Simulation summary

With HISS, we obtain for a (010) slab of orthorhombic Sc2Se3 (scandium selenide) [Fddd, no. 70] (8.0 Å film) a computed E_gap of 2.18 eV. Experiment gives bulk Sc2Se3 (Fddd) a band gap of 2.13 eV. Calculations on the (001) surface of Cs3AsSe4 [Pnma] (ending in Cs over Se, 2 Se, As and 2 Cs) with r²SCAN+rVV10 yield a γ_surf of 0.36 J m⁻². With r²SCAN+U+rVV10, we obtain for monoclinic MnH2Cl4 [C2/m, no. 12] a V/N of 19.8 Å^3/atom. With r²SCAN, we obtain for BaMg2(AsO4)2 [R-3] (at 600 K) a cubic anharmonic force as a percentage of the harmonic force at classical thermal displacements of 22, a percent 4-phonon contribution to τ⁻¹ of heat-carrying phonons of 17 and a tunnelling contribution as a percentage of thermal conductivity of 27. Calculations on anti-B-sesquioxide-type Mg3N2 with r²SCAN yield a rigidity modulus of 76.9 GPa, a Young's modulus (Y) of 191 GPa, a ν of 0.24, a crystal density of 2.91 g/cm^3, a hydrostatic bulk modulus of 121 GPa and a universal anisotropy factor A_U of 1.4. When Mg3N2 (body-centred cubic, Ia-3) is measured, the density is 2.71 g/cm³. Calculations on monoclinic Mg4TaNbN6 (magnesium tantalum niobium nitride) [Cm, no. 8] (+0.8% biaxial strain in the (100) plane) with r²SCAN (remark: without LO-TO splitting) yield an ω_max(Γ) of 848 1/cm. With HSE06, we obtain for tetragonal Ba2PtH4 (barium platinum hydride) [I4/mmm, no. 139] a computed E_gap of 2.33 eV. Calculations on tetragonal Ba2Zn2AsSbF2 [P4mm, no. 99] (-1.5% uniaxial strain along [100]) with r²SCAN (remark: doubtful: the k-mesh, or the interpolation on it, may be too coarse) yield a softest optical mode frequency at q = 0 (negative if unstable) of -53.94 1/cm. With r²SCAN+rVV10, we obtain for cubic KBaAs (potassium barium arsenide) [F-43m, no. 216] a bulk modulus of 25 GPa. Calculations on the (110) surface of normal spinel Mg2TiO4 [Fd-3m] (ending in half a plane of MgO2 over MgTiO2, from the bulk band edges) with r²SCAN yield a CBM depth below vacuum of 2.33 eV. With HSE06, we obtain for a nearest-neighbor Ga_{Zn}–Ga_{Zn} pair in wurtzite ZnO a complex binding energy (Fermi energy at the valence band edge, energy released on pairing) of -0.56 eV, a complex binding energy (Fermi energy at mid-gap, energy released on pairing) of -0.56 eV, a complex binding energy (Fermi energy at the conduction band edge, energy released on pairing) of -0.56 eV and a complex binding energy (neutral pair from neutral constituents, energy released on pairing) of -0.56 eV. Calculations on electrons in the conduction band of orthorhombic CsCeCuS3 (cesium cerium copper sulfide) [Cmcm, no. 63] with r²SCAN with spin–orbit coupling (remark: The undoped crystal's own electrons and holes change the coefficient by 10 μV/K or more up to 10¹⁹ per cm³ at 600 K and up to 10²⁰ at 900 K, and the second set's often at heavier doping and lower temperature too. Those values, of which some even have their sign reversed, hang on the gap, and on giving electrons and holes the same relaxation time. r2SCAN usually makes a gap too narrow; The electrons are so heavy that they may hop rather than move in bands, which the calculation assumes) yield a Seebeck coefficient (1e+18 cm⁻³ doping, 900 K) of 438 μV K⁻¹, a Seebeck coefficient (1e+19 cm⁻³ doping, 900 K) of 419 μV K⁻¹ and a Seebeck coefficient (1e+21 cm⁻³ doping, 900 K) of -316 μV K⁻¹.